Calculated properties

According to GGA-PBE, orthorhombic In4PSb3 (space group Pmm2) has a volume of the unit cell of 270.1 Å³ and a number of formula units Z of 1.

At the MEAM (force field) level, cubic CoPd (space group Pm-3m) shows a volume of the unit cell (Z = 1) of 26.49 Å³.

At the r²SCAN level, hexagonal BaPd6Si4 (space group P-6m2) shows a volume of the unit cell of 178.5 Å³, a number of formula units Z of 1 and a volume per atom of 16.23 Å³.

At the r²SCAN level, tetragonal TiIn (space group P4/mmm) shows a volume of the unit cell (2 atoms) of 37.97 Å³.

At the HSE level, La6Cu2SiGeSe14 (space group P3) shows a volume of the unit cell of 615.9 Å³ and a number of atoms in the cell of 24.

According to r²SCAN, tetragonal Nb2CuGe (space group P4/mmm) has a volume of the unit cell (Z = 1) of 62.26 Å³.

At the GGA-PBEsol level, monoclinic CaPdGe (space group P21/c) shows a volume of the unit cell of 240.0 Å³ and a number of atoms in the cell of 12.

According to r2SCAN+rVV10, NaFeVO4 (space group I-4) has a volume of the unit cell (14 atoms) of 190.3 Å³.